{"formula": "YCuS2(100) (Pnma)/ZnS(10-10) (P6_3mc) [4H polytype] heterointerface", "xc": "r²SCAN+rVV10 with HSE06 band edges", "band offset VBM(YCuS2) − VBM(ZnS) [eV]": 0.55, "band offset CBM(YCuS2) − CBM(ZnS) [eV]": -0.24}
{"formula": "monolayer WSSe (Se side down) on NiAl(110)", "xc": "r²SCAN+rVV10 with HSE06 band edges", "remark": "this method failed a lab check: a barrier's change between two contacts, against spectra", "Schottky barrier Φ_n [eV]": 1.398, "Schottky barrier Φ_p [eV]": 0.532}
{"formula": "Na3Pd3Cd2", "sg": "P-62m", "xc": "r2SCAN", "unscreened Drude plasma frequency ħω_p [eV]": 5.06, "lowest bare plasma energy over all polarisations [eV]": 4.19, "lowest-energy plasmon [eV]": 7.90, "interband threshold energy E_ib [eV]": 0.60, "−ε_1/ε_2 at 633 nm": 0.57, "total solar absorptance of an opaque surface [%]": 34}
{"formula": "In2TaCl6", "sg": "I4/mmm", "xc": "r²SCAN+rVV10", "electron effective mass [m_0]": 1.80}
{"formula": "Tm3Al4", "sg": "Immm", "xc": "r2SCAN", "formation energy per atom [eV per atom]": -0.5}
{"formula": "RhIr2Sn4", "sg": "C2/m", "xc": "r2SCAN", "formation energy per atom [eV per atom]": -0.3}
{"formula": "ScRuSn", "sg": "Cmcm", "xc": "r2SCAN", "minimum Ru–Sn interatomic distance [angstrom]": 2.68, "minimum Sc–Ru interatomic distance [angstrom]": 2.74}
{"formula": "Nb2S9", "sg": "P-1", "case": "free carriers (electrons)", "xc": "HSE06+SOC", "Seebeck coefficient S at T = 300 K and doping concentration 1e+18 cm⁻³ [μV K⁻¹]": -657, "Seebeck coefficient S at T = 300 K and doping concentration 1e+19 cm⁻³ [μV K⁻¹]": -459, "Seebeck coefficient S at T = 300 K and doping concentration 1e+20 cm⁻³ [μV K⁻¹]": -265, "Seebeck coefficient S at T = 300 K and doping concentration 1e+21 cm⁻³ [μV K⁻¹]": -91}
{"formula": "Tl(0001) (P6_3/mmc) grown on WS2(0001) (P6_3/mmc)", "xc": "r²SCAN+rVV10", "remark": "this method failed a lab check: work of separation", "work of separation W_sep [J m⁻²]": 0.463}
{"formula": "Ba3MgGe2", "sg": "Ibam", "case": "T/K = 600", "xc": "r2SCAN", "median phonon mean free path for heat conduction [nm]": 14, "median group velocity of heat-carrying phonons [km s⁻¹]": 1.7, "median heat-carrier lifetime [ps]": 8.0}
{"formula": "Ba3Bi5", "sg": "Fdd2", "xc": "r²SCAN+rVV10", "5d-projected local density of states at the Fermi level per eV per barium atom": 0.22, "6s-projected local density of states at the Fermi level per eV per bismuth atom": 0.046, "6p-projected local density of states at the Fermi level per eV per bismuth atom": 0.41}
{"formula": "TlCoFe2Br8", "sg": "P1", "xc": "r²SCAN+U+rVV10", "principal EFG component V_zz at the Tl site [×10²¹ V/m²]": -10.1, "electric field gradient asymmetry η at the thallium nucleus": 0.25, "principal EFG component V_zz at the Co site [×10²¹ V/m²]": 7.89, "electric field gradient asymmetry η at the cobalt nucleus": 0.12, "absolute value of eQV_zz/h at the cobalt nucleus [MHz]": 80.1, "highest Co NQR frequency [MHz]": 17.1}
{"formula": "Ni3Sn4(100) (C2/m) grown on Bi2Se3O10(100) (C2/c), coincidence cell 2", "xc": "r²SCAN+rVV10", "remark": "this method failed a lab check: work of separation", "work of separation W_sep [J m⁻²]": 0.676}
{"formula": "Zr4Fe", "sg": "I4/m", "xc": "r²SCAN+SOC", "magneto-crystalline anisotropy energy density K_MCA [MJ/m³]": -0.13, "E_MAE [meV per magnetic atom]": -0.083}
{"formula": "In2B4PSb5", "sg": "P3m1", "case": "under biaxial strain of -1.5% in the (0001) plane", "xc": "r²SCAN+rVV10", "lattice constant a [angstrom]": 3.430, "c-axis lattice parameter [angstrom]": 25.18, "mass density [g/cm³]": 5.907, "average distance from each atom to its closest neighbor [angstrom]": 2.296, "minimum first-shell distance around B [angstrom]": 2.062, "maximum first-shell B–neighbour separation r_max [angstrom]": 2.330}
{"formula": "RhGa5", "sg": "I4/mcm", "xc": "r2SCAN", "principal EFG component V_zz at the Rh site [×10²¹ V/m²]": -0.97, "electric field gradient asymmetry η at the rhodium nucleus": 0.00}
{"formula": "WMoSiGe3", "sg": "Amm2", "xc": "PBEsol", "atomic volume [Å³ per atom]": 14}
{"formula": "Ba2(C3O3N3)(OCN)", "sg": "P-1", "case": "free carriers (electrons)", "xc": "HSE06+SOC", "Seebeck coefficient S at T = 600 K and doping concentration 1e+18 cm⁻³ [μV K⁻¹]": -679, "Seebeck coefficient S at T = 600 K and doping concentration 1e+19 cm⁻³ [μV K⁻¹]": -481, "Seebeck coefficient S at T = 600 K and doping concentration 1e+20 cm⁻³ [μV K⁻¹]": -283, "Seebeck coefficient S at T = 600 K and doping concentration 1e+21 cm⁻³ [μV K⁻¹]": -90}
{"formula": "Ag2InBi2", "sg": "P2_1/m", "xc": "PET-OMat-S (machine-learned potential)", "lowest q = 0 optical phonon frequency ν_opt (minus sign if imaginary) [cm^-1]": 14.47}
{"formula": "Sr4RhTaO8", "sg": "Cmmm", "xc": "r2SCAN", "hull distance [meV/atom]": 0.0, "cohesive energy of the solid [eV per atom]": 5.93, "mass density [g/cm³]": 6.42, "formation energy per atom including spin-orbit coupling [eV per atom]": -2.842}
{"formula": "EuCuAs", "sg": "P63/mmc", "xc": "r2SCAN", "per-atom electron population of the occupied Eu(5d) states": 1.7, "per-atom electron population of the occupied Eu(4f) states": 6.9, "centroid of the occupied Eu 4f PDOS (E_F = 0) [eV]": -0.33, "per-atom electron population of the occupied Cu(3d) states": 9.7, "centroid of the occupied Cu 3d PDOS (E_F = 0) [eV]": -3.42, "per-atom electron population of the occupied As(4s) states": 1.5}
{"formula": "CeNiC2", "sg": "Amm2", "xc": "HSE06+D3", "formation energy per atom [eV per atom]": -0.4}
{"formula": "Eu2UF8", "sg": "I4/mmm", "xc": "r²SCAN+U", "volume magnetization μ_0M [T]": 1.00, "Fermi-level spin polarization [%]": 100}
{"formula": "Na2BiPuSe4", "sg": "P2/m", "xc": "r²SCAN+rVV10", "separation of the two highest valence bands in the VBM spin channel [eV]": 0.09}